First-principles data

When hexagonal AlBN2 [#187] is calculated with MACE-MPA-0+D3(BJ) (machine-learned potential), the volume of the unit cell is 45.13 Å³ and the number of atoms in the cell is 4.